First-principles data

B3 BeTe, carriers: holes
functional: PBEsol, with HSE06's band energies
hole mobility along the highest-mobility axis (full matrix elements): 780 cm²/Vs
hole weighted mobility μw (mobility × DOS mass^(3/2)): 360 cm²/Vs
momentum relaxation time τm for holes: 160 fs
magnitude of the thermoelectric power α for hole doping of 10¹⁸ cm⁻³ within that model: 370 μV K⁻¹
ρ_acoustic/ρ_total for holes, to the nearest 5%: 35 %
m*_DOS,h (HSE06 bands): 0.60 m0